First-principles data

derived from HSE06 and from an estimate of the branch point (r2SCAN+rVV10) predicts that ordered AlSb0.5As0.5 in I-42d has a shifted height of the branch point above the valence-band top of 0.674 eV.